## YAB (YAl3(BO3)4)
r²SCAN results
largest shear thickness coupling k2: 11.2 %
largest clamped film e31f: 1.57 C/m²
largest harvesting figure: 27.7 GPa

## Sr2Zn2O2TeSe [P3m1, No. 156]
r²SCAN results
largest shear thickness coupling k2: 5.0 %
largest clamped film e31f: 0.42 C/m²
largest harvesting figure: 1.8 GPa

## TaPtAl [F-43m, No. 216]
r²SCAN results
largest shear thickness coupling k2: 0.5 %
largest clamped film e31f: 0.35 C/m²
largest harvesting figure: 0.55 GPa

## CdBe4Te5 [I-4m2, No. 119]
r²SCAN+rVV10 and r²SCAN results
largest shear thickness coupling k2: 0.3 %
largest clamped film e31f: 0.13 C/m²
largest harvesting figure: 0.2 GPa

## Ca2GaRhO5 [Cmc21]
r²SCAN results
largest shear thickness coupling k2: 13.6 %
largest clamped film e31f: 1.46 C/m²
largest harvesting figure: 15.1 GPa

## Y6ZnGe2S14 [P3, No. 143]
r²SCAN results
largest shear thickness coupling k2: 30.5 %
largest clamped film e31f: 2.07 C/m²
largest harvesting figure: 17.4 GPa

## Ba2LuInSe5 [Cmc2_1, No. 36]
r²SCAN+rVV10 and r²SCAN results
largest shear thickness coupling k2: 0.5 %
largest clamped film e31f: 0.22 C/m²
largest harvesting figure: 0.44 GPa

## MgZnGeO4 [P4_122, No. 91]
r²SCAN results
largest shear thickness coupling k2: 0.0 %
largest clamped film e31f: 0.03 C/m²
largest harvesting figure: 0.01 GPa

## FeSi4As4 [P1, No. 1]
r²SCAN results
largest shear thickness coupling k2: 0.3 %
largest clamped film e31f: 0.25 C/m²
largest harvesting figure: 0.33 GPa

## LaBiCu2O2Se2 [P4mm]
r²SCAN results
largest shear thickness coupling k2: 33.3 %
largest clamped film e31f: 2.79 C/m²
largest harvesting figure: 15.4 GPa